DFT results

r2SCAN gives VNi14As [P4/mmm] a saturation magnetisation μ_0M_s of 0.40 T. r²SCAN+U predicts that LiYCoF6 [P42nm] has a saturation magnetisation μ_0M_s of 0.31 T. r2SCAN gives MnNiRh4Ga2 [P4/mmm] a saturation magnetisation μ_0M_s of 0.76 T and a spin polarization at the Fermi level of -33 %. r2SCAN predicts that VNi5Pt2 [Pbam] has a saturation magnetisation μ_0M_s of 0.28 T and a spin polarization at the Fermi level of -57 %. r²SCAN+rVV10 gives Cs2RhCl4F2 [C2/m] a saturation magnetisation μ_0M_s of 0.048 T. r²SCAN+rVV10 predicts that orthorhombic TcF6 has a saturation magnetisation μ_0M_s of 0.13 T. r2SCAN gives Sr5Ca4 [I4/mmm] a saturation magnetisation μ_0M_s of 0.037 T and a spin polarization at the Fermi level of -23 %. r2SCAN gives Nb3V4Fe2 [P-1] a saturation magnetisation μ_0M_s of 0.19 T and a spin polarization at the Fermi level of 33 %.